Simulation summary

* NaAuTe (P63/mmc): r²SCAN unit-cell volume 159.4 Å³, number of atoms in the cell 6
* Rb2Mo3Tc3Sb3Se3 (P-6): r2SCAN+rVV10 unit-cell volume (Z = 1) 355.9 Å³, volume per atom 25.42 Å³
* α-cristobalite SiO2 (P41212): Vashishta (force field) unit-cell volume (Z = 4) 162.5 Å³
* AuKS3 (C2/c, monoclinic): r²SCAN unit-cell volume (Z = 4) 544.3 Å³
* SiC (P3m1, trigonal): EDIP (force field) unit-cell volume (10 atoms) 103.8 Å³
* Pd2RhLi3 (P-6m2, hexagonal): r²SCAN unit-cell volume 81.18 Å³, number of formula units Z 1
* MnAgF6 (P-1, triclinic): r2SCAN+U unit-cell volume 101.5 Å³, number of formula units Z 1
* HgMg5O6 (P-6m2, hexagonal): SevenNet-0 (machine-learned potential) unit-cell volume 152.8 Å³, number of atoms in the cell 12
* CdSr2SbP (Cmc21, orthorhombic): r2SCAN+rVV10 unit-cell volume (Z = 4) 599.6 Å³
* beta′-AgZn (Pm-3m): WC unit-cell volume (Z = 1) 30.42 Å³
* Ga4Al3Sb4As3 (R3m): PET-OMAD-S (machine-learned potential) unit-cell volume (hexagonal axes) 1095 Å³, number of formula units Z 3
* AgHg2InTe4 (Pmn21): r2SCAN+rVV10 unit-cell volume (Z = 2) 545.6 Å³
* CsRbSbF5 (Amm2): optB88-vdW unit-cell volume 651.9 Å³, number of formula units Z 4
* AgF3 (P6122): r²SCAN unit-cell volume (Z = 6) 338.4 Å³
* KZn4B3O9 (P2/c, monoclinic): vdW-DF3-opt2 unit-cell volume (Z = 2) 429.4 Å³
* MgCdZn3Te5 (R3m): LDA unit-cell volume (hexagonal axes) 888.6 Å³, number of atoms in the cell 30